Computed values

formula & space group & case & measured & theory & remark & calculated band gap Eg [eV] \\
\hline
Fr4K2I3Cl3 & No. 164 & - & - & DD-PBE0 & - & 5.9 \\
Rb4Y3InO8 & No. 166 & - & - & hybrid DFT (HSE06) & - & 4.3 \\
SrCdOSe & No. 186 & - & - & hybrid DFT (HSE06) & - & 2.5 \\
CdGaAsS & No. 160 & +2% biaxial strain in (0001), no Poisson relaxation & - & evGW0@PBEsol & - & 1.2 \\
Sr2Bi2ZnTi3O12 & No. 7 & - & - & DFT (r2SCAN) & - & 2.7 \\
Nb10CoRh & No. 12 & (100)-plane biaxial strain: +3% & - & DFT (PBEsol) & - & 0.0 \\
IrPdNi2Si2 & No. 99 & - & - & hybrid DFT (HSE06) & - & 0.0 \\
SmTaO4 & No. 13 & - & SmTaO4 (C2/c): optical gap = 3.68 eV (diffuse reflectance) & TASK & 4f levels left out & 5.2 \\
V2Al & No. 63 & - & - & HISS & - & 0.0 \\
Al3BN2P2 & P3m1 & - & - & hybrid DFT (HSE06) & - & 0.0 \\
AgSc(SeO4)2 & No. 12 & - & - & hybrid DFT (HSE06) & - & 3.9 \\
Sr2ZnCdC4N8 & No. 38 & - & - & DFT (r2SCAN) & - & 3.0 \\
CsHBrF & No. 6 & - & - & r2SCAN+rVV10 & - & 4.9 \\
Zn2SnSiAs4 & No. 121 & - & - & HISS & - & 1.0 \\
Ga4SnSb2Se & No. 121 & - & - & hybrid DFT (HSE06) & - & 0.6 \\
InGaNSb & Pm & on the lattice of InGaNAs & - & hybrid DFT (HSE06) & - & 0.0 \\